First-principles data

NiRh5Sc6 [Immm, no. 71] by DFT-r2SCAN => mean Bader charge (Sc) 1.56 e, mean Bader charge (Ni) -1.20 e, mean Bader charge (Rh) -1.63 e
BaF8Mn2Zn [P2/m, no. 10] by r²SCAN+U => mean Bader charge (Ba) 1.72 e, mean Bader charge (Zn) 1.53 e, mean Bader charge (Mn) 1.65 e, mean Bader charge (F) -0.82 e
Fr3Ga8In [I-4m2, no. 119] by DFT-r2SCAN => mean Bader charge (Fr) 0.68 e, mean Bader charge (In) -0.05 e, mean Bader charge (Ga) -0.25 e
NbPt5 [Cmmm, no. 65] by DFT-r2SCAN => mean Bader charge (Nb) 1.77 e, mean Bader charge (Pt) -0.35 e
Ru2SnTa [I4/mmm, no. 139] by DFT-r2SCAN => mean Bader charge (Ru) -0.89 e, mean Bader charge (Ta) 1.36 e, mean Bader charge (Sn) 0.42 e
Ca3Fe2Ge7 [Cmmm] by DFT-r2SCAN => mean Bader charge (Ca) 1.37 e, mean Bader charge (Fe) -0.09 e, mean Bader charge (Ge) -0.56 e
Na4O8Rh3Tl [R-3m, no. 166] by DFT-r2SCAN => mean Bader charge (Na) 0.87 e, mean Bader charge (Tl) 1.45 e, mean Bader charge (Rh) 1.28 e, mean Bader charge (O) -1.10 e
Fr2S2SeSn [C2/m, no. 12] by r²SCAN+rVV10 => mean Bader charge (Fr) 0.82 e, mean Bader charge (Sn) 1.46 e, mean Bader charge (Se) -0.98 e, mean Bader charge (S) -1.06 e